Task: estimate the r2SCAN meta-GGA result for orthorhombic Sm2TiO5 (remark: without LO-TO splitting).
Answer: ω_max(Γ) 852 cm^-1

Q: What does MS1 give for the (100) surface of ThRuSi3 (I4mm) (8.4 Å film)?
A: The workfunction is 3.94 eV.

Task: estimate the r2SCAN meta-GGA result for Cu5Au6Zn (P2/m).
Answer: bare Drude plasma energy 8.55 eV, lowest of the three principal unscreened plasma energies 8.20 eV, plasmonic quality factor −ε_1/ε_2 at 633 nm 2.0, solar absorptivity of the opaque material 20 %, T_lum (film thickness 10 nm) 46 % and spectral extent of optical hyperbolicity 0.00 eV

Task: estimate the r2SCAN meta-GGA result for rhombohedral Ba3Pt7In2 (R-3m, no. 166).
Answer: modulus of elasticity in shear 41.3 GPa, Young's modulus 109 GPa, Poisson's ratio 0.33, volumetric mass density 12.9 g cm⁻³, bulk modulus B 104 GPa and A_U 0.25